First-principles data

Compound, Space group, Method, Result
Ba2YRhO6, Fm-3m, r2SCAN, μ_Rh 0.93 Bohr magnetons; μ_O 0.13 Bohr magnetons
C8H20Cl2CoN4O4, P-1, r2SCAN+rVV10, μ_Co 2.55 Bohr magnetons; μ_Cl 0.04 Bohr magnetons
C18H30CoN8O10, P-1, r2SCAN+rVV10, μ_Co 2.60 Bohr magnetons
EuPdSi, P213, r2SCAN, μ_Eu 6.80 Bohr magnetons
ScTi3Sb2, I4mm, r2SCAN, μ_Sc 0.04 Bohr magnetons
Eu2O2(CO3), Cmcm, r2SCAN, μ_Eu 5.98 Bohr magnetons
Sr2NiF7, P21/c, r2SCAN+U, μ_Ni 0.91 Bohr magnetons
KCaMnCl5, C2/c, r2SCAN+U+rVV10, μ_Mn 4.34 Bohr magnetons
BaCoNpO5, C2/c, r2SCAN+U, μ_Co 2.47 Bohr magnetons; μ_Np 1.07 Bohr magnetons
KCoVCl6, C2, r2SCAN+U+rVV10, μ_Co 2.67 Bohr magnetons; μ_V -1.75 Bohr magnetons
PuCl3, P63/m, r2SCAN+U, μ_Pu 4.80 Bohr magnetons
Ag3GeO4, P-43n, r2SCAN, μ_Ag 0.16 Bohr magnetons; μ_O 0.12 Bohr magnetons
Am2CmN3, P-3m1, r2SCAN, μ_Am 5.62 Bohr magnetons; magnetic moment per Cm site 6.49 Bohr magnetons
Na2PbNpCl8, P2/m, r2SCAN+U, μ_Np 2.88 Bohr magnetons
PuCuPF, P4/nmm, r2SCAN, μ_Pu 4.58 Bohr magnetons; μ_Cu -0.06 Bohr magnetons; μ_P -0.09 Bohr magnetons
SrMnF6, R-3m, r2SCAN+U, μ_Mn 2.49 Bohr magnetons